InAl4S7 (space group Pmn21) by DFT-r2SCAN → V_zz at the In nucleus 1.93 ×10²¹ V/m², η_Q(In) 0.76, magnitude of e²qQ/h at the In site 36.1 MHz, highest In NQR frequency 5.72 MHz
As6 Rh7 Y4 (space group No. 229) by DFT-r2SCAN → V_zz at the Y nucleus 12.1 ×10²¹ V/m², η_Q(Y) 0.00, V_zz at the As nucleus 5.69 ×10²¹ V/m², η_Q(As) 0.00, magnitude of e²qQ/h at the As site 42.8 MHz, highest As NQR frequency 21.4 MHz
Ag3 Au1 Ba2 Sb4 (space group No. 115) by r2SCAN+rVV10 → V_zz at the Ba nucleus 1.39 ×10²¹ V/m², η_Q(Ba) 0.18, magnitude of e²qQ/h at the Ba site 7.94 MHz, highest Ba NQR frequency 3.99 MHz
F6 K1 Rb1 Rh1 (space group No. 156) by DFT-r2SCAN → V_zz at the Rb nucleus 0.86 ×10²¹ V/m², η_Q(Rb) 0.00, magnitude of e²qQ/h at the Rb site 2.77 MHz, highest Rb NQR frequency 1.39 MHz, V_zz at the K nucleus 0.136 ×10²¹ V/m², η_Q(K) 0.00
LaFePoO6 (space group P-31c) by r2SCAN+U → V_zz at the Po nucleus 5.46 ×10²¹ V/m², η_Q(Po) 0.00, V_zz at the O nucleus 10.4 ×10²¹ V/m², η_Q(O) 0.45, magnitude of e²qQ/h at the O site 6.44 MHz, highest O NQR frequency 1.86 MHz
Ga3 Lu5 O1 (space group No. 140) by DFT-r2SCAN → V_zz at the O nucleus 0.45 ×10²¹ V/m², η_Q(O) 0.00, magnitude of e²qQ/h at the O site 0.276 MHz, highest O NQR frequency 0.083 MHz
FrAsO2 (space group Pbcm) by DFT-r2SCAN → V_zz at the Fr nucleus -16.0 ×10²¹ V/m², η_Q(Fr) 0.32, V_zz at the As nucleus -32.0 ×10²¹ V/m², η_Q(As) 0.23, magnitude of e²qQ/h at the As site 241 MHz, highest As NQR frequency 122 MHz
Be1 F6 Sn1 Tl2 (space group No. 1) by DFT-r2SCAN → V_zz at the Be nucleus -0.162 ×10²¹ V/m², η_Q(Be) 0.37, magnitude of e²qQ/h at the Be site 0.207 MHz, highest Be NQR frequency 0.106 MHz, V_zz at the Sn nucleus -26.9 ×10²¹ V/m², η_Q(Sn) 0.41
Sb2 Ta5 V1 (space group No. 115) by DFT-r2SCAN → V_zz at the V nucleus -3.85 ×10²¹ V/m², η_Q(V) 0.00, magnitude of e²qQ/h at the V site 4.84 MHz, highest V NQR frequency 1.04 MHz, V_zz at the Sb nucleus 2.19 ×10²¹ V/m², η_Q(Sb) 0.94
Ac1 K1 S4 Sr2 (space group No. 10) by r2SCAN+rVV10 → V_zz at the K nucleus -0.32 ×10²¹ V/m², η_Q(K) 0.15, magnitude of e²qQ/h at the K site 0.461 MHz, highest K NQR frequency 0.232 MHz, V_zz at the Ac nucleus -14.1 ×10²¹ V/m², η_Q(Ac) 0.22
Mg1 Ni5 Sb1 (space group No. 123) by DFT-r2SCAN → V_zz at the Mg nucleus -0.23 ×10²¹ V/m², η_Q(Mg) 0.00, magnitude of e²qQ/h at the Mg site 1.11 MHz, highest Mg NQR frequency 0.332 MHz, V_zz at the Sb nucleus -6.04 ×10²¹ V/m², η_Q(Sb) 0.00
Au2 Ba1 F12 (space group No. 115) by r2SCAN+rVV10 → V_zz at the Ba nucleus -3.12 ×10²¹ V/m², η_Q(Ba) 0.00, magnitude of e²qQ/h at the Ba site 17.8 MHz, highest Ba NQR frequency 8.90 MHz
Al3 Co1 Sc3 Si2 (space group No. 189) by DFT-r2SCAN → V_zz at the Sc nucleus 1.06 ×10²¹ V/m², η_Q(Sc) 0.30, magnitude of e²qQ/h at the Sc site 5.62 MHz, highest Sc NQR frequency 1.19 MHz, V_zz at the Co nucleus 2.21 ×10²¹ V/m², η_Q(Co) 0.00
Ag1 B1 Ca1 Ni3 (space group No. 191) by DFT-r2SCAN → V_zz at the Ni nucleus -2.64 ×10²¹ V/m², η_Q(Ni) 0.67, magnitude of e²qQ/h at the Ni site 10.4 MHz, highest Ni NQR frequency 5.55 MHz, V_zz at the Ag nucleus -12.8 ×10²¹ V/m², η_Q(Ag) 0.00
Ti2FeNiRh2Al2 (space group P-4m2) by DFT-r2SCAN → V_zz at the Ni nucleus 0.06 ×10²¹ V/m², η_Q(Ni) 0.00, magnitude of e²qQ/h at the Ni site 0.218 MHz, highest Ni NQR frequency 0.109 MHz, V_zz at the Al nucleus -0.30 ×10²¹ V/m², η_Q(Al) 0.84
La4 Pd1 Ru1 (space group No. 15) by DFT-r2SCAN → V_zz at the Ru nucleus 2.10 ×10²¹ V/m², η_Q(Ru) 0.54, magnitude of e²qQ/h at the Ru site 23.3 MHz, highest Ru NQR frequency 6.66 MHz, V_zz at the Pd nucleus -4.74 ×10²¹ V/m², η_Q(Pd) 0.87
Ga9 Y2 Zr1 (space group No. 123) by DFT-r2SCAN → V_zz at the Y nucleus 1.39 ×10²¹ V/m², η_Q(Y) 0.00, V_zz at the Zr nucleus -3.27 ×10²¹ V/m², η_Q(Zr) 0.00, magnitude of e²qQ/h at the Zr site 13.9 MHz, highest Zr NQR frequency 4.17 MHz
K2 O19 Si8 Zn2 (space group No. 5) by DFT-r2SCAN → V_zz at the K nucleus -1.54 ×10²¹ V/m², η_Q(K) 0.53, magnitude of e²qQ/h at the K site 2.25 MHz, highest K NQR frequency 1.18 MHz, V_zz at the Zn nucleus -5.37 ×10²¹ V/m², η_Q(Zn) 0.64
ScPdAs (space group P-62m) by DFT-r2SCAN → V_zz at the Sc nucleus -0.99 ×10²¹ V/m², η_Q(Sc) 0.95, magnitude of e²qQ/h at the Sc site 5.29 MHz, highest Sc NQR frequency 1.02 MHz
Y5Bi4Te (space group I4/m) by r2SCAN+rVV10 → V_zz at the Bi nucleus -2.85 ×10²¹ V/m², η_Q(Bi) 0.26, magnitude of e²qQ/h at the Bi site 29.1 MHz, highest Bi NQR frequency 4.82 MHz, V_zz at the Te nucleus -0.56 ×10²¹ V/m², η_Q(Te) 0.00
ordered K0.5Li0.5I (space group No. 63) by r2SCAN+rVV10 → V_zz at the K nucleus 0.61 ×10²¹ V/m², η_Q(K) 0.71, magnitude of e²qQ/h at the K site 0.896 MHz, highest K NQR frequency 0.485 MHz, V_zz at the Li nucleus -0.036 ×10²¹ V/m², η_Q(Li) 0.96
Cu2 Ti3 Zn3 (space group No. 71) by DFT-r2SCAN → V_zz at the Cu nucleus 0.75 ×10²¹ V/m², η_Q(Cu) 0.65, magnitude of e²qQ/h at the Cu site 3.97 MHz, highest Cu NQR frequency 2.12 MHz
C8H9F8N4NiP (space group No. 129) by r2SCAN+rVV10 → V_zz at the P nucleus -0.98 ×10²¹ V/m², η_Q(P) 0.00, V_zz at the N nucleus -7.35 ×10²¹ V/m², η_Q(N) 0.43, magnitude of e²qQ/h at the N site 3.63 MHz, highest N NQR frequency 3.12 MHz
Co1 Pd2 Sc5 (space group No. 55) by DFT-r2SCAN → V_zz at the Co nucleus -3.13 ×10²¹ V/m², η_Q(Co) 0.91, magnitude of e²qQ/h at the Co site 31.8 MHz, highest Co NQR frequency 6.22 MHz, V_zz at the Pd nucleus 4.71 ×10²¹ V/m², η_Q(Pd) 0.71
As1 Pd6 Sn1 Sr2 (space group No. 166) by DFT-r2SCAN → V_zz at the As nucleus 7.43 ×10²¹ V/m², η_Q(As) 0.00, magnitude of e²qQ/h at the As site 55.9 MHz, highest As NQR frequency 28.0 MHz
Li2 Nb4 O11 (space group No. 15) by DFT-r2SCAN → V_zz at the Li nucleus 0.055 ×10²¹ V/m², η_Q(Li) 0.97, magnitude of e²qQ/h at the Li site 0.053 MHz, highest Li NQR frequency 0.031 MHz
MgFeTi4O10 (space group Amm2) by r2SCAN+U → V_zz at the Mg nucleus -0.157 ×10²¹ V/m², η_Q(Mg) 0.09, magnitude of e²qQ/h at the Mg site 0.755 MHz, highest Mg NQR frequency 0.226 MHz, V_zz at the Fe nucleus 18.6 ×10²¹ V/m², η_Q(Fe) 0.20
Au3 Fr1 Rb2 Sb2 (space group No. 166) by r2SCAN+rVV10 → V_zz at the Fr nucleus -10.4 ×10²¹ V/m², η_Q(Fr) 0.00, V_zz at the Rb nucleus 3.08 ×10²¹ V/m², η_Q(Rb) 0.00, magnitude of e²qQ/h at the Rb site 9.95 MHz, highest Rb NQR frequency 4.97 MHz
BiSc2TeO8 (space group Cmmm) by DFT-r2SCAN → V_zz at the Bi nucleus -41.4 ×10²¹ V/m², η_Q(Bi) 0.92, magnitude of e²qQ/h at the Bi site 422 MHz, highest Bi NQR frequency 65.3 MHz, V_zz at the Sc nucleus -2.76 ×10²¹ V/m², η_Q(Sc) 0.49
K2AgPu3O12 (space group R-3m) by r2SCAN+U → V_zz at the K nucleus 0.31 ×10²¹ V/m², η_Q(K) 0.00, magnitude of e²qQ/h at the K site 0.458 MHz, highest K NQR frequency 0.229 MHz, V_zz at the Ag nucleus 0.188 ×10²¹ V/m², η_Q(Ag) 0.04
Ag1 Na2 Se4 U1 (space group No. 10) by r2SCAN+rVV10 → V_zz at the Ag nucleus 2.01 ×10²¹ V/m², η_Q(Ag) 0.32
B2 Ir1 Nb2 (space group No. 127) by DFT-r2SCAN → V_zz at the Nb nucleus 4.00 ×10²¹ V/m², η_Q(Nb) 0.31, magnitude of e²qQ/h at the Nb site 31.0 MHz, highest Nb NQR frequency 5.12 MHz